Calculated properties

monoclinic TiCl4·5H2O (space group C2/c, No. 15) by r2SCAN+SOC => valence spin splitting 0.00 meV, valence spin splitting coefficient α 0.00 eV Å, conduction spin splitting 0.00 meV, conduction spin splitting coefficient α 0.00 eV Å
cubic strontium magnesium tungstate by r2SCAN+SOC => valence spin splitting 0.00 meV, valence spin splitting coefficient α 0.00 eV Å, conduction spin splitting 0.00 meV, conduction spin splitting coefficient α 0.00 eV Å
monoclinic barium lead thorium oxide (Ba2PbThO6) (space group P2_1/c, No. 14) by r2SCAN+SOC => valence spin splitting 0.00 meV, valence spin splitting coefficient α 0.00 eV Å, conduction spin splitting 0.00 meV, conduction spin splitting coefficient α 0.00 eV Å
monoclinic cesium barium cadmium oxide (Cs2BaCd2O4) (space group C2/m, No. 12) by r2SCAN+SOC => valence spin splitting 0.00 meV, valence spin splitting coefficient α 0.00 eV Å, conduction spin splitting 0.00 meV, conduction spin splitting coefficient α 0.00 eV Å